Ba1 Na1 O7 Sc1 Si2 (space group No. 11), mobile holes (h⁺) | HSE06 with spin–orbit coupling | Seebeck coefficient S at T = 900 K and doping concentration 1e+18 cm⁻³ 803 uV/K | Seebeck coefficient S at T = 900 K and doping concentration 1e+19 cm⁻³ 604 uV/K | Seebeck coefficient S at T = 900 K and doping concentration 1e+20 cm⁻³ 406 uV/K | Seebeck coefficient S at T = 900 K and doping concentration 1e+21 cm⁻³ 211 uV/K
Ba1 F5 Sc1 (space group No. 15), mobile holes (h⁺) | r2SCAN with spin–orbit coupling (remark: The holes are so heavy that they may hop rather than move in bands, which the calculation assumes) | Seebeck coefficient S at T = 900 K and doping concentration 1e+18 cm⁻³ 930 uV/K | Seebeck coefficient S at T = 900 K and doping concentration 1e+19 cm⁻³ 732 uV/K | Seebeck coefficient S at T = 900 K and doping concentration 1e+20 cm⁻³ 534 uV/K | Seebeck coefficient S at T = 900 K and doping concentration 1e+21 cm⁻³ 336 uV/K
As1 Ca1 Mg1 P1 Sr1 (space group No. 36), electrons in the conduction band | HSE06 with spin–orbit coupling | Seebeck coefficient S at T = 900 K and doping concentration 1e+18 cm⁻³ -546 uV/K | Seebeck coefficient S at T = 900 K and doping concentration 1e+19 cm⁻³ -350 uV/K | Seebeck coefficient S at T = 900 K and doping concentration 1e+20 cm⁻³ -171 uV/K | Seebeck coefficient S at T = 900 K and doping concentration 1e+21 cm⁻³ -76 uV/K
1T-TiSe2 (space group P-3m1), holes | HSE06 with spin–orbit coupling | Seebeck coefficient S at T = 900 K and doping concentration 1e+18 cm⁻³ -15 uV/K | Seebeck coefficient S at T = 900 K and doping concentration 1e+19 cm⁻³ -14 uV/K | Seebeck coefficient S at T = 900 K and doping concentration 1e+20 cm⁻³ 3 uV/K | Seebeck coefficient S at T = 900 K and doping concentration 1e+21 cm⁻³ 50 uV/K
F2 O1 Sn2 (space group No. 12), electrons in the conduction band | r2SCAN with spin–orbit coupling | Seebeck coefficient S at T = 900 K and doping concentration 1e+18 cm⁻³ -687 uV/K | Seebeck coefficient S at T = 900 K and doping concentration 1e+19 cm⁻³ -490 uV/K | Seebeck coefficient S at T = 900 K and doping concentration 1e+20 cm⁻³ -299 uV/K | Seebeck coefficient S at T = 900 K and doping concentration 1e+21 cm⁻³ -137 uV/K
B9 Mg1 N1 (space group No. 166), mobile holes (h⁺) | HSE06 with spin–orbit coupling | Seebeck coefficient S at T = 900 K and doping concentration 1e+18 cm⁻³ 712 uV/K | Seebeck coefficient S at T = 900 K and doping concentration 1e+19 cm⁻³ 514 uV/K | Seebeck coefficient S at T = 900 K and doping concentration 1e+20 cm⁻³ 319 uV/K | Seebeck coefficient S at T = 900 K and doping concentration 1e+21 cm⁻³ 140 uV/K
Ag1 Au3 S2 (space group No. 166), electrons in the conduction band | r2SCAN with spin–orbit coupling | Seebeck coefficient S at T = 900 K and doping concentration 1e+18 cm⁻³ -637 uV/K | Seebeck coefficient S at T = 900 K and doping concentration 1e+19 cm⁻³ -441 uV/K | Seebeck coefficient S at T = 900 K and doping concentration 1e+20 cm⁻³ -264 uV/K | Seebeck coefficient S at T = 900 K and doping concentration 1e+21 cm⁻³ -135 uV/K
As1 Ca2 (space group No. 139), electrons in the conduction band | HSE06 with spin–orbit coupling | Seebeck coefficient S at T = 900 K and doping concentration 1e+18 cm⁻³ -145 uV/K | Seebeck coefficient S at T = 900 K and doping concentration 1e+19 cm⁻³ -169 uV/K | Seebeck coefficient S at T = 900 K and doping concentration 1e+20 cm⁻³ -216 uV/K | Seebeck coefficient S at T = 900 K and doping concentration 1e+21 cm⁻³ -90 uV/K
Ag2 Hg1 S4 Sn1 (space group No. 31), mobile holes (h⁺) | r2SCAN with spin–orbit coupling (remark: The undoped crystal's own electrons and holes change the coefficient by 10 μV/K or more up to 10¹⁹ per cm³ at 600 K and up to 10¹⁹ at 900 K, and the second set's often at heavier doping and lower temperature too. Those values, of which some even have their sign reversed, hang on the gap, and on giving electrons and holes the same relaxation time. r2SCAN usually makes a gap too narrow. HSE06 gives these bands a gap of 1.04 eV) | Seebeck coefficient S at T = 900 K and doping concentration 1e+18 cm⁻³ -166 uV/K | Seebeck coefficient S at T = 900 K and doping concentration 1e+19 cm⁻³ 127 uV/K | Seebeck coefficient S at T = 900 K and doping concentration 1e+20 cm⁻³ 306 uV/K | Seebeck coefficient S at T = 900 K and doping concentration 1e+21 cm⁻³ 158 uV/K
NaCl-type KH, mobile holes (h⁺) | HSE06 with spin–orbit coupling | Seebeck coefficient S at T = 900 K and doping concentration 1e+18 cm⁻³ 891 uV/K | Seebeck coefficient S at T = 900 K and doping concentration 1e+19 cm⁻³ 693 uV/K | Seebeck coefficient S at T = 900 K and doping concentration 1e+20 cm⁻³ 495 uV/K | Seebeck coefficient S at T = 900 K and doping concentration 1e+21 cm⁻³ 297 uV/K
In1 P1 S4 (space group No. 82), mobile holes (h⁺) | r2SCAN with spin–orbit coupling | Seebeck coefficient S at T = 900 K and doping concentration 1e+18 cm⁻³ 755 uV/K | Seebeck coefficient S at T = 900 K and doping concentration 1e+19 cm⁻³ 557 uV/K | Seebeck coefficient S at T = 900 K and doping concentration 1e+20 cm⁻³ 362 uV/K | Seebeck coefficient S at T = 900 K and doping concentration 1e+21 cm⁻³ 186 uV/K
Ba1 Cu1 Sc1 Se3 (space group No. 63), electrons in the conduction band | r2SCAN with spin–orbit coupling (remark: The undoped crystal's own electrons and holes change the coefficient by 10 μV/K or more up to 10¹⁸ per cm³ at 900 K, and the second set's often at heavier doping and lower temperature too. Those values hang on the gap, and on giving electrons and holes the same relaxation time. r2SCAN usually makes a gap too narrow. HSE06 gives these bands a gap of 1.37 eV) | Seebeck coefficient S at T = 900 K and doping concentration 1e+18 cm⁻³ -406 uV/K | Seebeck coefficient S at T = 900 K and doping concentration 1e+19 cm⁻³ -416 uV/K | Seebeck coefficient S at T = 900 K and doping concentration 1e+20 cm⁻³ -230 uV/K | Seebeck coefficient S at T = 900 K and doping concentration 1e+21 cm⁻³ -86 uV/K
Dy2O2(CN2) (space group P-3m1), holes | r2SCAN with spin–orbit coupling | Seebeck coefficient S at T = 900 K and doping concentration 1e+18 cm⁻³ 840 uV/K | Seebeck coefficient S at T = 900 K and doping concentration 1e+19 cm⁻³ 641 uV/K | Seebeck coefficient S at T = 900 K and doping concentration 1e+20 cm⁻³ 443 uV/K | Seebeck coefficient S at T = 900 K and doping concentration 1e+21 cm⁻³ 246 uV/K
Pt1 Rb2 Te2 (space group No. 71), mobile holes (h⁺) | r2SCAN with spin–orbit coupling (remark: The undoped crystal's own electrons and holes change the coefficient by 10 μV/K or more up to 10¹⁹ per cm³ at 900 K, and the second set's often at heavier doping and lower temperature too. Those values hang on the gap, and on giving electrons and holes the same relaxation time. r2SCAN usually makes a gap too narrow. HSE06 gives these bands a gap of 1.57 eV) | Seebeck coefficient S at T = 900 K and doping concentration 1e+18 cm⁻³ 176 uV/K | Seebeck coefficient S at T = 900 K and doping concentration 1e+19 cm⁻³ 594 uV/K | Seebeck coefficient S at T = 900 K and doping concentration 1e+20 cm⁻³ 410 uV/K | Seebeck coefficient S at T = 900 K and doping concentration 1e+21 cm⁻³ 212 uV/K
delta′-SrSiO₃, mobile holes (h⁺) | HSE06 with spin–orbit coupling (remark: The holes are so heavy that they may hop rather than move in bands, which the calculation assumes) | Seebeck coefficient S at T = 900 K and doping concentration 1e+18 cm⁻³ 793 uV/K | Seebeck coefficient S at T = 900 K and doping concentration 1e+19 cm⁻³ 594 uV/K | Seebeck coefficient S at T = 900 K and doping concentration 1e+20 cm⁻³ 396 uV/K | Seebeck coefficient S at T = 900 K and doping concentration 1e+21 cm⁻³ 192 uV/K
LaAs2P3 (space group P21/m), holes | HSE06 with spin–orbit coupling | Seebeck coefficient S at T = 900 K and doping concentration 1e+19 cm⁻³ 18 uV/K | Seebeck coefficient S at T = 900 K and doping concentration 1e+20 cm⁻³ 139 uV/K | Seebeck coefficient S at T = 900 K and doping concentration 1e+21 cm⁻³ 70 uV/K
eulytine-type Bi₄Ge₃O₁₂, mobile holes (h⁺) | HSE06 with spin–orbit coupling | Seebeck coefficient S at T = 900 K and doping concentration 1e+18 cm⁻³ 760 uV/K | Seebeck coefficient S at T = 900 K and doping concentration 1e+19 cm⁻³ 562 uV/K | Seebeck coefficient S at T = 900 K and doping concentration 1e+20 cm⁻³ 364 uV/K | Seebeck coefficient S at T = 900 K and doping concentration 1e+21 cm⁻³ 167 uV/K
Ir1 S1 Sb1 (space group No. 29), mobile holes (h⁺) | HSE06 with spin–orbit coupling | Seebeck coefficient S at T = 900 K and doping concentration 1e+18 cm⁻³ 764 uV/K | Seebeck coefficient S at T = 900 K and doping concentration 1e+19 cm⁻³ 566 uV/K | Seebeck coefficient S at T = 900 K and doping concentration 1e+20 cm⁻³ 368 uV/K | Seebeck coefficient S at T = 900 K and doping concentration 1e+21 cm⁻³ 176 uV/K
LaAlTe2 (space group Pm), electrons | HSE06 with spin–orbit coupling | Seebeck coefficient S at T = 900 K and doping concentration 1e+18 cm⁻³ -106 uV/K | Seebeck coefficient S at T = 900 K and doping concentration 1e+19 cm⁻³ -403 uV/K | Seebeck coefficient S at T = 900 K and doping concentration 1e+20 cm⁻³ -244 uV/K | Seebeck coefficient S at T = 900 K and doping concentration 1e+21 cm⁻³ -116 uV/K
Cd4 Na1 P3 (space group No. 166), electrons in the conduction band | HSE06 with spin–orbit coupling | Seebeck coefficient S at T = 900 K and doping concentration 1e+18 cm⁻³ -347 uV/K | Seebeck coefficient S at T = 900 K and doping concentration 1e+19 cm⁻³ -204 uV/K | Seebeck coefficient S at T = 900 K and doping concentration 1e+20 cm⁻³ -123 uV/K
Cs1 N2 Nb1 (space group No. 227), mobile holes (h⁺) | HSE06 with spin–orbit coupling | Seebeck coefficient S at T = 900 K and doping concentration 1e+18 cm⁻³ 735 uV/K | Seebeck coefficient S at T = 900 K and doping concentration 1e+19 cm⁻³ 537 uV/K | Seebeck coefficient S at T = 900 K and doping concentration 1e+20 cm⁻³ 338 uV/K | Seebeck coefficient S at T = 900 K and doping concentration 1e+21 cm⁻³ 142 uV/K
AgCuIn2S4 (space group I-42m), holes | HSE06 with spin–orbit coupling | Seebeck coefficient S at T = 900 K and doping concentration 1e+18 cm⁻³ 714 uV/K | Seebeck coefficient S at T = 900 K and doping concentration 1e+19 cm⁻³ 536 uV/K | Seebeck coefficient S at T = 900 K and doping concentration 1e+20 cm⁻³ 340 uV/K | Seebeck coefficient S at T = 900 K and doping concentration 1e+21 cm⁻³ 163 uV/K
Sr4CaTe5 (space group I4/mmm), electrons | r2SCAN with spin–orbit coupling | Seebeck coefficient S at T = 900 K and doping concentration 1e+18 cm⁻³ -623 uV/K | Seebeck coefficient S at T = 900 K and doping concentration 1e+19 cm⁻³ -425 uV/K | Seebeck coefficient S at T = 900 K and doping concentration 1e+20 cm⁻³ -233 uV/K | Seebeck coefficient S at T = 900 K and doping concentration 1e+21 cm⁻³ -79 uV/K
ordered SiSe₁.₅S₀.₅ (space group No. 8), mobile holes (h⁺) | HSE06 with spin–orbit coupling | Seebeck coefficient S at T = 900 K and doping concentration 1e+18 cm⁻³ 740 uV/K | Seebeck coefficient S at T = 900 K and doping concentration 1e+19 cm⁻³ 542 uV/K | Seebeck coefficient S at T = 900 K and doping concentration 1e+20 cm⁻³ 344 uV/K | Seebeck coefficient S at T = 900 K and doping concentration 1e+21 cm⁻³ 150 uV/K
Bi1 N1 Sr4 Te1 (space group No. 107), mobile holes (h⁺) | r2SCAN with spin–orbit coupling (remark: The undoped crystal's own electrons and holes change the coefficient by 10 μV/K or more up to 10¹⁸ per cm³ at 900 K, and the second set's often at heavier doping and lower temperature too. Those values hang on the gap, and on giving electrons and holes the same relaxation time. r2SCAN usually makes a gap too narrow. HSE06 gives these bands a gap of 0.94 eV) | Seebeck coefficient S at T = 900 K and doping concentration 1e+18 cm⁻³ 282 uV/K | Seebeck coefficient S at T = 900 K and doping concentration 1e+19 cm⁻³ 405 uV/K | Seebeck coefficient S at T = 900 K and doping concentration 1e+20 cm⁻³ 229 uV/K | Seebeck coefficient S at T = 900 K and doping concentration 1e+21 cm⁻³ 107 uV/K
gamma-InSe, mobile holes (h⁺) | HSE06 with spin–orbit coupling | Seebeck coefficient S at T = 900 K and doping concentration 1e+18 cm⁻³ 567 uV/K | Seebeck coefficient S at T = 900 K and doping concentration 1e+19 cm⁻³ 371 uV/K | Seebeck coefficient S at T = 900 K and doping concentration 1e+20 cm⁻³ 185 uV/K | Seebeck coefficient S at T = 900 K and doping concentration 1e+21 cm⁻³ 57 uV/K
rock-salt SmBi, electrons in the conduction band | r2SCAN with spin–orbit coupling (remark: The undoped crystal's own electrons and holes change the coefficient by 10 μV/K or more up to 10²¹ per cm³ at 300 K, up to 10²¹ at 600 K and up to 10²¹ at 900 K, and the second set's often at heavier doping and lower temperature too. Those values hang on the overlap, and on giving electrons and holes the same relaxation time. r2SCAN can close a real gap. In the DFT code and without spin-orbit coupling, HSE06 gives these bands no gap) | Seebeck coefficient S at T = 900 K and doping concentration 1e+18 cm⁻³ -22 uV/K | Seebeck coefficient S at T = 900 K and doping concentration 1e+19 cm⁻³ -22 uV/K | Seebeck coefficient S at T = 900 K and doping concentration 1e+20 cm⁻³ -23 uV/K | Seebeck coefficient S at T = 900 K and doping concentration 1e+21 cm⁻³ -29 uV/K
O9 Sr3 Ta2 Zn1 (space group No. 164), mobile holes (h⁺) | r2SCAN with spin–orbit coupling | Seebeck coefficient S at T = 900 K and doping concentration 1e+18 cm⁻³ 846 uV/K | Seebeck coefficient S at T = 900 K and doping concentration 1e+19 cm⁻³ 647 uV/K | Seebeck coefficient S at T = 900 K and doping concentration 1e+20 cm⁻³ 449 uV/K | Seebeck coefficient S at T = 900 K and doping concentration 1e+21 cm⁻³ 254 uV/K
Li7VN4 (space group P42/nmc), holes | r2SCAN with spin–orbit coupling | Seebeck coefficient S at T = 900 K and doping concentration 1e+18 cm⁻³ 690 uV/K | Seebeck coefficient S at T = 900 K and doping concentration 1e+19 cm⁻³ 492 uV/K | Seebeck coefficient S at T = 900 K and doping concentration 1e+20 cm⁻³ 298 uV/K | Seebeck coefficient S at T = 900 K and doping concentration 1e+21 cm⁻³ 138 uV/K
As1 Rh1 Te1 (space group No. 198), electrons in the conduction band | HSE06 with spin–orbit coupling | Seebeck coefficient S at T = 900 K and doping concentration 1e+18 cm⁻³ -65 uV/K | Seebeck coefficient S at T = 900 K and doping concentration 1e+19 cm⁻³ -560 uV/K | Seebeck coefficient S at T = 900 K and doping concentration 1e+20 cm⁻³ -386 uV/K | Seebeck coefficient S at T = 900 K and doping concentration 1e+21 cm⁻³ -192 uV/K
Na2UO4 (space group Pbam), holes | r2SCAN with spin–orbit coupling | Seebeck coefficient S at T = 900 K and doping concentration 1e+18 cm⁻³ 794 uV/K | Seebeck coefficient S at T = 900 K and doping concentration 1e+19 cm⁻³ 596 uV/K | Seebeck coefficient S at T = 900 K and doping concentration 1e+20 cm⁻³ 398 uV/K | Seebeck coefficient S at T = 900 K and doping concentration 1e+21 cm⁻³ 206 uV/K
2H-CuInO2 (space group P63/mmc), electrons | r2SCAN with spin–orbit coupling (remark: The undoped crystal's own electrons and holes change the coefficient by 10 μV/K or more up to 10¹⁸ per cm³ at 600 K and up to 10¹⁹ at 900 K, and the second set's often at heavier doping and lower temperature too. Those values hang on the gap, and on giving electrons and holes the same relaxation time. r2SCAN usually makes a gap too narrow. HSE06 gives these bands a gap of 1.68 eV) | Seebeck coefficient S at T = 900 K and doping concentration 1e+18 cm⁻³ -239 uV/K | Seebeck coefficient S at T = 900 K and doping concentration 1e+19 cm⁻³ -296 uV/K | Seebeck coefficient S at T = 900 K and doping concentration 1e+20 cm⁻³ -171 uV/K